{"formula": "Bi₃In₂Se₇I", "sg": "Pnma", "xc": "GLLB-SC", "computed difference between the direct and fundamental band gaps (GLLB-SC) [eV]": 0.00}